Calculated properties

With r2SCAN, we obtain for NbZrC2 in R-3m, #166 a ρph(300 K) along the best-conducting direction (r2SCAN, SOC-corrected where applicable) of 20.12 uOhm cm.